Within r2SCAN+rVV10 shifted to the HSE06 gap, the potassium calcium cadmium arsenide K₂CaCdAs₂ (#115) is found to have a long-wavelength limit of the optical refractive index n∞ of 2.68, a high-frequency dielectric constant of 7.20, an index of refraction n for 589 nm light of 3.12, an optical birefringence (λ → ∞) of 0.094, a Δn(589 nm) of 0.095 and a direct absorption edge (α = 1 μm⁻¹) of 1.44 eV. Within r2SCAN+SOC, the strontium scandium aluminum selenide Sr₂ScAlSe₅ (#36) is found to have an undoped electrical conductivity over relaxation time at 900 K of 8.5e-05 ×10¹⁸ per Ω m s. the zirconium tin fluoride ZrSn₂F₈ (#12) was studied in r2SCAN+rVV10, where its E_f equals -3.1 eV per atom. the yttrium rhodium zinc silicide YRhZnSi₂ (#119) was studied in r²SCAN, where its Si 3p electron count per atom (filled states) equals 3.2 and its centre of gravity of the occupied Si 3p states with respect to the Fermi energy equals -3.66 eV. Within r²SCAN, intermetallic La₂Co₂In (#71) is found to have a mean-field ordering temperature of 914 K, a Curie-Weiss temperature θCW of 799 K and a width of the magnon spectrum of 1070 meV. intermetallic MnIr₃ (#12) was studied in r²SCAN, where its theoretical energy gap equals 0.0 eV. Within r2SCAN+rVV10, CSSeTa₂ (#156) is found to have a DOS at EF of 0.19 per eV per atom. C₂₀H₁₂N₂O₂ (#2) was studied in r2SCAN+rVV10 shifted to the HSE06 gap, where its long-wavelength limit of the optical refractive index n∞ equals 2.08, its high-frequency dielectric constant equals 4.33, its index of refraction n for 589 nm light equals 2.62, its optical birefringence (λ → ∞) equals 0.839, its Δn(589 nm) equals 1.699 and its direct absorption edge (α = 1 μm⁻¹) equals 2.02 eV. Sb-121 Moessbauer spectrometry of palladium gallium antimonide Pd₆GaSb₂ (#189) was studied in r²SCAN, where its chemical isomer shift of antimony with respect to InSb equals 1.08 mm/s, its Sb quadrupole interaction eQV_zz equals -6.20 mm/s, its Sb-site Vzz equals 14.1 ×10²¹ V/m² and its η of the EFG at Sb equals 0.00. intermetallic Nb₂Co₃Rh₃ (#47) was studied in r²SCAN, where its intraband plasma frequency equals 4.13 eV, its Fermi velocity vF (rms) equals 4.05 ×10⁵ m/s, its product of resistivity and mean free path equals 13.1 ×10⁻¹⁶ Ω m², its ωp,min equals 3.44 eV, its ħω_p (max) equals 4.44 eV and its ρλ along the most favorable axis equals 11.1 ×10⁻¹⁶ Ω m². C_{Sb} in strontium aluminum antimonide Sr₅Al₂Sb₆ (#62) (8d site (0.17, 0.56, 0.17), growth conditions most favorable to the defect) was studied in r2SCAN+rVV10 with HSE06 band edges, where its formation energy with the Fermi level at midgap equals 2.52 eV. CuAl4 (I4/m) was studied in r²SCAN, where its Cu 3d electron count per atom (filled states) equals 9.7, its centre of gravity of the occupied Cu 3d states with respect to the Fermi energy equals -3.83 eV, its Al 3p electron count per atom (filled states) equals 2.2 and its centre of gravity of the occupied Al 3p states with respect to the Fermi energy equals -4.56 eV. Within r²SCAN, the sodium gadolinium selenide NaGdSe₂ (#166) ((0001) biaxial strain, ε = -1.6%) is found to have a minimum optical phonon frequency ω_min at the Γ point (imaginary modes negative) of 110.7 cm^-1. the thallium lanthanum cerium selenide Tl₃LaCe₂Se₆ (#12) was studied in r2SCAN+rVV10, where its Tl 6s electron count per atom (filled states) equals 1.9, its occupied Tl 6s band centre relative to the VBM equals -5.11 eV, its Tl 6p electron count per atom (filled states) equals 0.9, its La 5d electron count per atom (filled states) equals 1.7, its La 4f electron count per atom (filled states) equals 0.2 and its occupied La 4f band centre relative to the VBM equals -2.11 eV. Zr2Ni2Sn (P42/mnm) was studied in r²SCAN, where its imaginary part of the interband dielectric function at 0.5 eV equals 46, its imaginary part of the interband dielectric function at 0.75 eV equals 48, its imaginary part of the interband dielectric function at 1 eV equals 40, its imaginary part of the interband dielectric function at 1.25 eV equals 34, its imaginary part of the interband dielectric function at 1.5 eV equals 28 and its imaginary part of the interband dielectric function at 2 eV equals 25. Within r2SCAN+SOC, electrons in BaCdGe (P63/mmc) (remark: The undoped crystal's own electrons and holes change the coefficient by 10 μV/K or more up to 10²⁰ per cm³ at 300 K, up to 10²¹ at 600 K and up to 10²¹ at 900 K, and the second set's often at heavier doping and lower temperature too. Those values hang on the overlap, and on giving electrons and holes the same relaxation time. r2SCAN can close a real gap. HSE06 gives these bands no gap) is found to have a S (300 K, doping 1e+18 cm⁻³) of -8 μV/K, a S (300 K, doping 1e+19 cm⁻³) of -9 μV/K, a S (300 K, doping 1e+20 cm⁻³) of -17 μV/K and a S (300 K, doping 1e+21 cm⁻³) of -40 μV/K.